First-principles data

compound  symmetry  system  method  remark  result  experimental value
CdAu2F12  C2/c  -  r2SCAN  -  m*_DOS (electrons) 10 m₀; effective density of states in the conduction band at 300 K 8e+20 cm^-3; gap to the next-higher conduction band 0.00 eV; effective mass of holes 12 m₀; hole DOS effective mass 16 m₀; Nv at 300 K 1.6e+21 cm^-3  -
VB2O4  P2_1/c  -  r²SCAN+U+rVV10  -  calculated energy gap 3.0 eV  -
Lu2Se  P6_3/mmc  -  r2SCAN  -  shear modulus G 46 GPa; Young's modulus (Y) 111 GPa  -
Mn2Ta2O7  C2/m  -  r²SCAN+U  -  specific heat at constant volume at 298 K 0.366 J/g·K  -
Sc2ZnB6  Pbam  -  r2SCAN  -  interband imaginary permittivity ε″ at 0.5 eV 46; interband imaginary permittivity ε″ at 0.75 eV 32; interband imaginary permittivity ε″ at 1 eV 21; interband imaginary permittivity ε″ at 1.25 eV 22; interband imaginary permittivity ε″ at 1.5 eV 15; interband imaginary permittivity ε″ at 2 eV 11  -
Sr4SbAsO  I4mm  antimony-site tellurium, in the growth that favours it most  r²SCAN+rVV10 with HSE06 band edges  further charges may be stable  defect formation energy at mid-gap -0.34 eV  -
ScTaB4  Immm  -  r2SCAN  -  electronic density of states at the Fermi level N(EF) 0.11 per eV per atom  -
LiBC2O4F2  Cmcm  -  HSE06  -  calculated minimum direct band gap 5.74 eV; calculated band gap with SOC 5.59 eV  -
K3ScSb2Se6  C2/m  -  r²SCAN+rVV10  -  electron effective mass along a 0.34 m₀; electron effective mass along [010] 0.35 m₀; out-of-plane (⊥ ab) electron effective mass m* 13 m₀  -
Sc3Zr2Cu3  Immm  -  r2SCAN  -  electronic density of states at the Fermi level N(EF) 0.82 per eV per atom  -
Sc2Ir2B  Pnma  -  r2SCAN  -  average volume per atom 15 Å3/atom  -
Rb2Cr2O7  C2/c  -  r2SCAN  -  ρ 3.29 g/cm3; ΔE vs. competing phases -30 meV per atom; cohesive energy per atom 4.61 eV atom⁻¹  Rb2Cr2O7 (triclinic, P-1): density = 3.125 g/cm³
MgHfN2  I4_1/amd  magnesium-site lithium  HSE06  -  (0/1-) defect level above the top of the valence band 0.00 eV; (0/1-) defect level below the bottom of the conduction band 1.78 eV  -
LiInSiO4  Pnma  -  r²SCAN + SOC  -  spin splitting ΔEVB 0.00 meV; linear spin-splitting coefficient for holes 0.00 eV Å; spin-orbit-induced spin splitting in the conduction band 0.00 meV; spin-splitting parameter α of the conduction band 0.00 eV Å  -
CdTe  -  diffusion of interstitial tellurium, path: the easiest that leads in all three directions  r²SCAN+rVV10 on a learned potential's paths  -  energy barrier for 3D migration 0.29 eV  -
SrCaAg2AsP  P-3m1  -  PBEsol  -  average volume per atom 22 Å3/atom  -